Q: What does r²SCAN give for Pd2Ga in Pnma?
A: The shear modulus is 46 GPa and the Young's modulus E is 127 GPa.

Task: estimate the PBEsol result for a (001)-oriented film of FeRh2Al8 (with a thickness of about 11 Å, orientation given in the ordered crystal's own axes) (remark: not the ground state).
Answer: length of lattice vector a 4.038 Å, lattice constant b 7.352 Å, avg. NN distance rNN 2.477 Å and thickness between the outermost atoms 9.321 Å

Task: estimate the HSE06 result for Sr2AsN2 in C2/m.
Answer: calculated Eg 0.82 eV

Q: What does PBEsol give for Zr2FeZn3 in R-3m?
A: The S-wave velocity of the polycrystalline material is 2.944 km s⁻¹ and the Debye temperature (elastic) is 391.7 K.

Q: What does r²SCAN give for ordered Hf0.25Zr0.75O2 in P-1?
A: The shear modulus is 94.6 GPa, the Young's modulus E is 244 GPa, the Poisson ratio (ν) is 0.29, the density is 6.84 g/cm^3, the incompressibility K is 181 GPa and the elastic anisotropy index Aᵁ is 0.70.

Q: What does r²SCAN give for Mg4Ir7Ge6 in Im-3m?
A: The ΔEf is -0.48 eV atom⁻¹.

Q: What does r²SCAN give for Sr2ZnSi in P2_1/m?
A: The bulk modulus is 35 GPa.

Q: What does HSE06 give for Pb3GeS3Se in R3m?
A: The ΔEf is -0.44 eV atom⁻¹.